r²SCAN predicts that Co8 Hf1 Mg3 (space group #160) has a Bader partial charge averaged over Mg sites of 1.57 e, a Bader partial charge averaged over Hf sites of 1.41 e and a Bader partial charge averaged over Co sites of -0.77 e. r²SCAN gives Al7 Cu10 (space group #12) a Bader partial charge averaged over Cu sites of -1.08 e and a Bader partial charge averaged over Al sites of 1.54 e.